Calculated properties

Calculations on electrons in Pb3O4 (P42/mbc) with HSE06 with spin–orbit coupling yield a Seebeck coefficient at 300 K (doping 1e+18 per cm³) of -364 μV/K, a Seebeck coefficient at 300 K (doping 1e+19 per cm³) of -178 μV/K and a Seebeck coefficient at 300 K (doping 1e+20 per cm³) of -53 μV/K.